{"formula": "CaZn₂GaSi", "sg": "I4mm", "xc": "TM", "density of states N(E) averaged over approximately E_F ± 0.2 eV [states/eV per atom]": 0.200}
{"formula": "MoSn₂S₄Se₂", "sg": "C2/m", "case": "-1% (001) biaxial strain", "xc": "r2SCAN+rVV10", "density of states N(E) averaged over approximately E_F ± 0.2 eV [states/eV per atom]": 0.182, "spin polarization near the Fermi level [%]": 59.93, "maximum site-projected spin moment [μ_B]": 1.637, "strain energy E_s [meV/atom]": 2.297, "mean in-plane normal stress in the tension-positive convention [GPa]": -1.530}
{"formula": "Zr₇AlN₂", "sg": "Fm3̄m", "xc": "r²SCAN", "density of states N(E) averaged over approximately E_F ± 0.2 eV [states/eV per atom]": 0.833, "G_VRH [GPa]": 62.72, "E_VRH [GPa]": 164.4, "elastic stiffness coefficient c11 [GPa]": 225.7, "elastic stiffness coefficient c12 [GPa]": 104.2, "elastic stiffness coefficient c44 [GPa]": 64.07}
{"formula": "Hf₃PbO", "sg": "Cmcm", "xc": "r²SCAN", "density of states N(E) averaged over approximately E_F ± 0.2 eV [states/eV per atom]": 0.514}
{"formula": "LaPd₂Sb₂", "sg": "P4/nmm", "case": "(100) surface plane, 9.3-Å-thick slab", "xc": "r²SCAN", "density of states N(E) averaged over approximately E_F ± 0.2 eV [states/eV per atom]": 0.514}
{"formula": "Cu₂PdZn₄", "sg": "I4/mmm", "case": "at the lattice parameters of Ir₂PdZn₄", "xc": "DFT-LDA", "density of states N(E) averaged over approximately E_F ± 0.2 eV [states/eV per atom]": 0.361}
{"formula": "Fe₅Pt₄Pd", "sg": "P2/m", "case": "(110) surface plane, 9.2-Å-thick slab", "xc": "HSE12s", "density of states N(E) averaged over approximately E_F ± 0.2 eV [states/eV per atom]": 0.286, "spin polarization near the Fermi level [%]": -32.69, "maximum site-projected spin moment [μ_B]": 3.628}
{"formula": "NiSnSb", "sg": "R-3m", "case": "(0001) surface, 7.0 Å film", "xc": "HSE", "density of states N(E) averaged over approximately E_F ± 0.2 eV [states/eV per atom]": 0.455}
{"formula": "YNbSn", "sg": "P4/nmm", "xc": "r²SCAN", "density of states N(E) averaged over approximately E_F ± 0.2 eV [states/eV per atom]": 0.963}
{"formula": "HfNi4Hg", "sg": "F-43m", "xc": "GGA-PBEsol", "density of states N(E) averaged over approximately E_F ± 0.2 eV [states/eV per atom]": 0.694, "G_VRH [GPa]": 85.25, "E_VRH [GPa]": 223.6, "elastic stiffness coefficient c11 [GPa]": 290.7, "elastic stiffness coefficient c12 [GPa]": 150.8, "elastic stiffness coefficient c44 [GPa]": 97.30}
{"formula": "HfCu2", "sg": "I4/mmm", "xc": "LDA+SOC", "density of states N(E) averaged over approximately E_F ± 0.2 eV [states/eV per atom]": 0.483, "Fermi velocity averaged over the Fermi surface [10⁵ m/s]": 2.812}
{"formula": "RuRh₃Al₄", "sg": "P4/mmm", "xc": "HSE12", "density of states N(E) averaged over approximately E_F ± 0.2 eV [states/eV per atom]": 0.135}
{"formula": "Ag₂CuAl", "sg": "P4mm", "xc": "HSE03", "density of states N(E) averaged over approximately E_F ± 0.2 eV [states/eV per atom]": 0.237, "Fermi velocity averaged over the Fermi surface [10⁵ m/s]": 10.53}
{"formula": "Fe₅CoNi₂", "sg": "I4/mmm", "xc": "GGA-PBEsol", "density of states N(E) averaged over approximately E_F ± 0.2 eV [states/eV per atom]": 0.867, "spin polarization near the Fermi level [%]": -34.51, "maximum site-projected spin moment [μ_B]": 2.568}
{"formula": "ZrWCoSi2", "sg": "I-4m2", "xc": "r²SCAN", "density of states N(E) averaged over approximately E_F ± 0.2 eV [states/eV per atom]": 0.576, "spin polarization near the Fermi level [%]": -18.29, "maximum site-projected spin moment [μ_B]": 1.480}
{"formula": "WMn₂B₄", "sg": "Immm", "case": "+4.5% biaxial (010) strain at constant perpendicular cell length", "xc": "GGA-PBEsol", "density of states N(E) averaged over approximately E_F ± 0.2 eV [states/eV per atom]": 0.363, "spin polarization near the Fermi level [%]": -31.73, "maximum site-projected spin moment [μ_B]": 1.858, "strain energy E_s [meV/atom]": 73.00, "mean in-plane normal stress in the tension-positive convention [GPa]": 28.30}
{"formula": "Sc₃PtAu₂", "sg": "P4/mmm", "xc": "r2SCAN+SOC", "density of states N(E) averaged over approximately E_F ± 0.2 eV [states/eV per atom]": 0.579}
{"formula": "Cu₂CdSnS₂Te₂", "sg": "Fmm2", "case": "at p = 0.5 GPa", "xc": "GGA-PBEsol", "density of states N(E) averaged over approximately E_F ± 0.2 eV [states/eV per atom]": 0.082}
{"formula": "SrAu₃", "sg": "R3̄m", "case": "at the lattice parameters of SrZn₃", "xc": "r2SCAN+D4", "density of states N(E) averaged over approximately E_F ± 0.2 eV [states/eV per atom]": 0.223, "Fermi velocity averaged over the Fermi surface [10⁵ m/s]": 8.139}
{"formula": "Ta₂Ni₃", "sg": "P4/nmm", "case": "(100) surface plane, 9.4-Å-thick slab", "xc": "r2SCAN+SOC", "density of states N(E) averaged over approximately E_F ± 0.2 eV [states/eV per atom]": 0.771}
{"formula": "HfZrSe₂Te₂", "sg": "Pm", "case": "2D form, 2-layer slab", "xc": "DFT-LDA", "density of states N(E) averaged over approximately E_F ± 0.2 eV [states/eV per atom]": 0.167}
{"formula": "IrWO₅", "sg": "Amm2", "xc": "GGA-PBEsol", "density of states N(E) averaged over approximately E_F ± 0.2 eV [states/eV per atom]": 0.239}
{"formula": "AgAuSn4", "sg": "P4/mmm", "xc": "r²SCAN", "density of states N(E) averaged over approximately E_F ± 0.2 eV [states/eV per atom]": 0.531, "orientationally averaged unscreened plasma frequency [eV]": 7.548, "ω_p (basal plane) [eV]": 7.446, "Drude plasma energy ħω_p along the c axis [eV]": 7.748, "product of resistivity and electron mean free path, averaged over directions [10⁻¹⁶ Ω m²]": 9.505, "bulk resistivity × MFP, basal plane [10⁻¹⁶ Ω m²]": 9.598}
{"formula": "ordered Zr₀.₇₅Hf₀.₂₅Si", "sg": "Pm", "xc": "AM05", "density of states N(E) averaged over approximately E_F ± 0.2 eV [states/eV per atom]": 0.257}
{"formula": "Ge₃S₃SeTe₂", "sg": "P31m", "case": "at the lattice parameters of Hf₃S₃SeTe₂", "xc": "r2SCAN+D3(BJ)-ATM", "density of states N(E) averaged over approximately E_F ± 0.2 eV [states/eV per atom]": 0.461}
{"formula": "Au₅Ag", "case": "(101̄0)-oriented film, approximately 9 Å in thickness, {11-20}-oriented in the parent hexagonal frame, nickel in place of the outermost gold", "xc": "r²SCAN", "density of states N(E) averaged over approximately E_F ± 0.2 eV [states/eV per atom]": 0.563, "spin polarization near the Fermi level [%]": -57.32, "maximum site-projected spin moment [μ_B]": 0.984}
{"formula": "Zr₂InN", "sg": "R3m", "xc": "MS-B86bl", "density of states N(E) averaged over approximately E_F ± 0.2 eV [states/eV per atom]": 0.427, "Fermi velocity averaged over the Fermi surface [10⁵ m/s]": 4.059}
{"formula": "Ca₃AuSn₂", "sg": "P4/mmm", "xc": "r2SCAN+SOC", "density of states N(E) averaged over approximately E_F ± 0.2 eV [states/eV per atom]": 0.400}
{"formula": "Li₂PtAl", "sg": "F4̄3m", "xc": "GW (G0W0@PBEsol)", "density of states N(E) averaged over approximately E_F ± 0.2 eV [states/eV per atom]": 0.330, "Fermi velocity averaged over the Fermi surface [10⁵ m/s]": 8.841}
{"formula": "Zn3Lu4Ga", "sg": "P4/mmm", "xc": "r²SCAN", "density of states N(E) averaged over approximately E_F ± 0.2 eV [states/eV per atom]": 0.572}
{"formula": "Ca₂Pt₂Pd₂P₃", "sg": "I4̄m2", "xc": "GGA-PBEsol", "density of states N(E) averaged over approximately E_F ± 0.2 eV [states/eV per atom]": 0.415}
{"formula": "MoMn₂B₄", "sg": "Immm", "case": "(100) surface plane, 6.0-Å-thick slab", "xc": "HSE", "density of states N(E) averaged over approximately E_F ± 0.2 eV [states/eV per atom]": 0.302, "spin polarization near the Fermi level [%]": 12.38, "maximum site-projected spin moment [μ_B]": 3.363}